formula  symmetry  method  remark  result
CsBe2(BO3)F2  R32  r2SCAN  -  highest phonon frequency 1405 cm-1; highest longitudinal phonon frequency at gamma 1380 cm-1; mean phonon frequency 516 cm-1; Debye temperature of the mean phonon frequency 989 K; widest phonon gap 235 cm-1; zero point energy 95.9 meV/atom
YRhBi  Pnma  r2SCAN  -  permittivity at 633 nm (ε1) 6.0; permittivity at 633 nm (ε2) 12
tetragonal Sr2Rh4GeSb3  P-4m2, #115  r2SCAN  -  lattice constant a 4.451 Å; lattice constant c 10.71 Å
tetragonal Sc4ZnIn3  P4/mmm, #123  r2SCAN  -  electrons per atom (filled shells, In 5p) 2.5; band centre from the Fermi level (filled shells, In 5p) -2.59 eV
orthorhombic Ti2MnVPt4  Cmmm, #65  MS-B86bl  doubtful: it includes the strain energy of another functional's geometry  energy of formation -0.84 eV/atom
BaYCuO3  Pnma  r2SCAN  -  density 5.60 g/cm³; energy above competing phases 74 meV/atom; cohesive energy 5.74 eV/atom
monoclinic CsYInTe3  P2_1/m, #11  r²SCAN+rVV10  -  states at the Fermi level 0.37 per eV per atom
La5YAg6  Cmmm  r2SCAN  -  interband ε2 (3 eV) 7.3; interband ε2 (5 eV) 4.6